At the r²SCAN+rVV10 level, La3GaN (Imma) shows a quadrupole coupling size (N) of 0.045 MHz and a highest NQR line (N) of 0.034 MHz.
According to r²SCAN+U, MnPuO4(OH)2 (Cm) has a quadrupole coupling size (H) of 0.180 MHz and a highest NQR line (H) of 0.143 MHz.
At the r²SCAN+rVV10 level, KAg2TaSe4 (Ama2) shows a quadrupole coupling size (Ta) of 345 MHz and a highest NQR line (Ta) of 73.9 MHz.
At the r2SCAN meta-GGA level, YRu2Al2B (P4/mmm) shows a quadrupole coupling size (B) of 1.53 MHz and a highest NQR line (B) of 0.765 MHz.
According to r2SCAN meta-GGA, Sc3Ru3Ge2P (P-62m) has a quadrupole coupling size (Ru) of 79.7 MHz, a highest NQR line (Ru) of 23.0 MHz, a field gradient Vzz (Ge) of 2.64 ×10²¹ V/m², a field gradient's asymmetry (Ge) of 0.00, a quadrupole coupling size (Ge) of 12.5 MHz and a highest NQR line (Ge) of 2.09 MHz.
According to r²SCAN+rVV10, TlPbGeCl5 (C2/c) has a quadrupole coupling size (Ge) of 36.4 MHz and a highest NQR line (Ge) of 5.96 MHz.
According to r²SCAN+rVV10, RuH2Cl6 (C2/c) has a quadrupole coupling size (H) of 0.155 MHz and a highest NQR line (H) of 0.117 MHz.
At the r²SCAN+rVV10 level, Tl2TiBr2Cl4 (C2/m) shows a quadrupole coupling size (Cl) of 11.9 MHz and a highest NQR line (Cl) of 6.00 MHz.